First-principles data

We ran r²SCAN with HSE06 band edges on a zirconium atom occupying a lutetium lattice site in BaLu$_{2}$O$_{4}$ (No. 62) (Wyckoff 4c, x = 0.08, y = 0.25, z = 0.89, in the chemical potential limit that most favors the defect) (remark: further charges may be stable) and found that its defect formation energy ΔH$_{D}$,q (q = +1, E$_{F}$ = E$_{V}$) is -3.40 eV.

When a nitrogen atom occupying an oxygen lattice site in CaO$_{6}$P$_{2}$ (No. 9) (4a site (0.11, 0.1, 0.54), most favorable growth conditions for the defect) is calculated with r²SCAN with HSE06 band edges, the defect formation energy ΔH$_{D}$,q (q = 0, E$_{F}$ = E$_{V}$) is 2.33 eV and the defect formation energy ΔH$_{D}$,q (q = -1, E$_{F}$ = E$_{V}$) is 4.99 eV.

We ran r²SCAN+rVV10 with HSE06 band edges on Zr on La's site in La4N2Se3 (C2/c) (site 8f at 0.16 0.42 0.57, in the growth that favours it most) (remark: further charges may be stable) and found that its defect formation energy ΔH$_{D}$,q (q = +1, E$_{F}$ = E$_{V}$) is -0.62 eV and its defect formation energy ΔH$_{D}$,q (q = -1, E$_{F}$ = E$_{V}$) is 4.46 eV.

We ran r²SCAN with HSE06 band edges on a hydrogen interstitial in La$_{2}$O$_{9}$Se$_{3}$ (No. 62) (growth conditions giving the lowest defect formation energy) and found that its defect formation energy ΔH$_{D}$,q (q = +1, E$_{F}$ = E$_{V}$) is -1.61 eV, its defect formation energy ΔH$_{D}$,q (q = 0, E$_{F}$ = E$_{V}$) is 2.09 eV and its defect formation energy ΔH$_{D}$,q (q = -1, E$_{F}$ = E$_{V}$) is 4.70 eV.

When a lithium atom occupying a zinc lattice site in O$_{9}$S$_{2}$Zn$_{3}$ (No. 11) (lattice site 2e (0.37, 0.25, 0.26), growth environment where the defect forms most readily) is calculated with r²SCAN with HSE06 band edges (remark: further charges may be stable), the defect formation energy ΔH$_{D}$,q (q = 0, E$_{F}$ = E$_{V}$) is 1.61 eV and the defect formation energy ΔH$_{D}$,q (q = -1, E$_{F}$ = E$_{V}$) is 2.93 eV.

We ran r²SCAN with HSE06 band edges on Fe on Li's site in LiSi2N3 (Cmc21) (in the growth that favours it most) and found that its defect formation energy ΔH$_{D}$,q (q = +3, E$_{F}$ = E$_{V}$) is -2.31 eV, its defect formation energy ΔH$_{D}$,q (q = +2, E$_{F}$ = E$_{V}$) is -2.60 eV, its defect formation energy ΔH$_{D}$,q (q = +1, E$_{F}$ = E$_{V}$) is -1.49 eV, its defect formation energy ΔH$_{D}$,q (q = 0, E$_{F}$ = E$_{V}$) is 2.29 eV, its defect formation energy ΔH$_{D}$,q (q = -1, E$_{F}$ = E$_{V}$) is 7.14 eV and its defect formation energy ΔH$_{D}$,q (q = -2, E$_{F}$ = E$_{V}$) is 12.86 eV.

When Y on Ca's site in rock-salt CaSe (Fm-3m) (in the growth that favours it most) is calculated with r²SCAN+rVV10 with HSE06 band edges, the defect formation energy ΔH$_{D}$,q (q = +1, E$_{F}$ = E$_{V}$) is -2.50 eV and the defect formation energy ΔH$_{D}$,q (q = 0, E$_{F}$ = E$_{V}$) is 0.42 eV.

When an oxygen atom occupying an antimony lattice site in AsCaMgSbSr (No. 36) (growth conditions giving the lowest defect formation energy) is calculated with r²SCAN+rVV10 with HSE06 band edges, the defect formation energy ΔH$_{D}$,q (q = +1, E$_{F}$ = E$_{V}$) is 2.03 eV, the defect formation energy ΔH$_{D}$,q (q = 0, E$_{F}$ = E$_{V}$) is 3.23 eV and the defect formation energy ΔH$_{D}$,q (q = -1, E$_{F}$ = E$_{V}$) is 4.73 eV.

When an aluminum atom occupying a zirconium lattice site in N$_{2}$O$_{3}$Zr$_{3}$ (No. 63) (Wyckoff 4c, x = 0, y = 0.19, z = 0.25, in the chemical potential limit that most favors the defect) is calculated with r²SCAN with HSE06 band edges (remark: further charges may be stable), the defect formation energy ΔH$_{D}$,q (q = 0, E$_{F}$ = E$_{V}$) is 3.76 eV and the defect formation energy ΔH$_{D}$,q (q = -1, E$_{F}$ = E$_{V}$) is 4.42 eV.

When a silicon-on-magnesium antisite defect in low clinoenstatite MgO$_{3}$Si (lattice site 4e (0.24, 0.01, 0.46), growth environment where the defect forms most readily) is calculated with r²SCAN with HSE06 band edges (remark: further charges may be stable), the defect formation energy ΔH$_{D}$,q (q = +2, E$_{F}$ = E$_{V}$) is -4.93 eV, the defect formation energy ΔH$_{D}$,q (q = +1, E$_{F}$ = E$_{V}$) is -0.94 eV and the defect formation energy ΔH$_{D}$,q (q = 0, E$_{F}$ = E$_{V}$) is 3.59 eV.

We ran r²SCAN with HSE06 band edges on Cl on Se's site in pyrite-type MgSe2 (Pa-3) (in the growth that favours it most) (remark: further charges may be stable) and found that its defect formation energy ΔH$_{D}$,q (q = 0, E$_{F}$ = E$_{V}$) is 1.14 eV and its defect formation energy ΔH$_{D}$,q (q = -1, E$_{F}$ = E$_{V}$) is 2.52 eV.

We ran r²SCAN with HSE06 band edges on an oxygen-on-sulfur antisite defect in OSZr (No. 198) (growth conditions giving the lowest defect formation energy) and found that its defect formation energy ΔH$_{D}$,q (q = 0, E$_{F}$ = E$_{V}$) is 1.29 eV.

We ran r²SCAN with HSE06 band edges on a carbon atom occupying an oxygen lattice site in O$_{4}$Sn$_{3}$ (No. 135) (8h position, fractional coordinates 0.1, 0.62, 0, optimal growth conditions for forming this defect) (remark: further charges may be stable) and found that its defect formation energy ΔH$_{D}$,q (q = 0, E$_{F}$ = E$_{V}$) is 3.75 eV, its defect formation energy ΔH$_{D}$,q (q = -1, E$_{F}$ = E$_{V}$) is 4.50 eV and its defect formation energy ΔH$_{D}$,q (q = -2, E$_{F}$ = E$_{V}$) is 5.91 eV.

We ran r²SCAN with HSE06 band edges on a phosphorus atom occupying an arsenic lattice site in As$_{2}$Pt (No. 205) (growth conditions giving the lowest defect formation energy) and found that its defect formation energy ΔH$_{D}$,q (q = 0, E$_{F}$ = E$_{V}$) is 0.17 eV.

When an oxygen-site vacancy in Bi$_{2}$BrNdO$_{4}$ (No. 123) (growth conditions giving the lowest defect formation energy) is calculated with r²SCAN with HSE06 band edges (remark: further charges may be stable), the defect formation energy ΔH$_{D}$,q (q = +2, E$_{F}$ = E$_{V}$) is -2.95 eV, the defect formation energy ΔH$_{D}$,q (q = +1, E$_{F}$ = E$_{V}$) is -0.84 eV and the defect formation energy ΔH$_{D}$,q (q = 0, E$_{F}$ = E$_{V}$) is 1.30 eV.

We ran r²SCAN with HSE06 band edges on a hydrogen interstitial in HfRu$_{2}$Si (No. 225) (growth conditions giving the lowest defect formation energy) and found that its defect formation energy ΔH$_{D}$,q (q = +1, E$_{F}$ = E$_{V}$) is 1.81 eV and its defect formation energy ΔH$_{D}$,q (q = 0, E$_{F}$ = E$_{V}$) is 2.63 eV.

We ran r²SCAN with HSE06 band edges on a promethium atom occupying a zinc lattice site in O$_{3}$SeZn (No. 62) (growth conditions giving the lowest defect formation energy) and found that its defect formation energy ΔH$_{D}$,q (q = +1, E$_{F}$ = E$_{V}$) is -0.38 eV, its defect formation energy ΔH$_{D}$,q (q = 0, E$_{F}$ = E$_{V}$) is 3.46 eV and its defect formation energy ΔH$_{D}$,q (q = -1, E$_{F}$ = E$_{V}$) is 6.04 eV.

When O vacancy in C2H4K2N2O5 (P21/c) (site 4e at 0.27 0.54 0.21, in equilibrium with the phases into which the crystal would decompose) is calculated with r²SCAN+rVV10 with HSE06 band edges (remark: Its formation energy is below zero at every Fermi level, so either the crystal takes up this defect in bulk, or a competing phase that would limit it isn't listed), the defect formation energy ΔH$_{D}$,q (q = +1, E$_{F}$ = E$_{V}$) is -0.93 eV and the defect formation energy ΔH$_{D}$,q (q = 0, E$_{F}$ = E$_{V}$) is -1.17 eV.

We ran r²SCAN with HSE06 band edges on a hydrogen interstitial in Mg$_{2}$OSe (No. 59) (growth conditions giving the lowest defect formation energy) and found that its defect formation energy ΔH$_{D}$,q (q = +1, E$_{F}$ = E$_{V}$) is 0.62 eV, its defect formation energy ΔH$_{D}$,q (q = 0, E$_{F}$ = E$_{V}$) is 3.23 eV and its defect formation energy ΔH$_{D}$,q (q = -1, E$_{F}$ = E$_{V}$) is 4.97 eV.

We ran r²SCAN with HSE06 band edges on interstitial H in delafossite CuScO2 (R-3m) (in the growth that favours it most) and found that its defect formation energy ΔH$_{D}$,q (q = +1, E$_{F}$ = E$_{V}$) is 0.44 eV, its defect formation energy ΔH$_{D}$,q (q = 0, E$_{F}$ = E$_{V}$) is 1.69 eV and its defect formation energy ΔH$_{D}$,q (q = -1, E$_{F}$ = E$_{V}$) is 3.81 eV.

When an oxygen-site vacancy in GaLiO$_{6}$Si$_{2}$ clinopyroxene (No. 15) (8f position, fractional coordinates 0.13, 0.26, 0.67, synthesis conditions most favouring the defect) is calculated with r²SCAN with HSE06 band edges (remark: further charges may be stable; The perfect crystal gains by a distortion that a defect or a carrier set off in another calculation, so it is probably unstable at 0 K, and these numbers are for the undistorted form), the defect formation energy ΔH$_{D}$,q (q = +2, E$_{F}$ = E$_{V}$) is -5.50 eV, the defect formation energy ΔH$_{D}$,q (q = +1, E$_{F}$ = E$_{V}$) is -0.96 eV and the defect formation energy ΔH$_{D}$,q (q = 0, E$_{F}$ = E$_{V}$) is 1.80 eV.

When a tantalum atom occupying a titanium lattice site in Ba$_{2}$S$_{4}$Ti (No. 11) (growth conditions giving the lowest defect formation energy) is calculated with r²SCAN+rVV10 with HSE06 band edges (remark: further charges may be stable), the defect formation energy ΔH$_{D}$,q (q = +1, E$_{F}$ = E$_{V}$) is -1.46 eV and the defect formation energy ΔH$_{D}$,q (q = 0, E$_{F}$ = E$_{V}$) is 1.23 eV.

We ran r²SCAN with HSE06 band edges on a lithium-site vacancy in Li$_{5}$NbO$_{5}$ (No. 12) (2a site (0, 0, 0), most favorable growth conditions for the defect) and found that its defect formation energy ΔH$_{D}$,q (q = +2, E$_{F}$ = E$_{V}$) is 0.34 eV, its defect formation energy ΔH$_{D}$,q (q = 0, E$_{F}$ = E$_{V}$) is 1.63 eV and its defect formation energy ΔH$_{D}$,q (q = -1, E$_{F}$ = E$_{V}$) is 2.96 eV.

When a silicon atom occupying a boron lattice site in B$_{6}$Ba$_{6}$O$_{18}$SrZr (No. 148) (growth conditions giving the lowest defect formation energy) is calculated with r²SCAN with HSE06 band edges (remark: further charges may be stable), the defect formation energy ΔH$_{D}$,q (q = +1, E$_{F}$ = E$_{V}$) is -2.70 eV.